Within r2SCAN, GaNb<sub>4</sub>Si in P4/mcc, #124 is found to have a shear modulus of 109 GPa, a Young's modulus (Y) of 273 GPa, a Poisson's ratio ν of 0.26, a mass density of 7.80 g/cm³, a bulk modulus of elasticity of 188 GPa and an elastic anisotropy index Aᵁ of 0.22.

Within r2SCAN, Y3Pt4In4 in Immm is found to have a shear modulus of 29.9 GPa, a Young's modulus (Y) of 82.3 GPa, a Poisson's ratio ν of 0.38, a mass density of 10.5 g/cm³, a bulk modulus of elasticity of 111 GPa and an elastic anisotropy index Aᵁ of 1.1.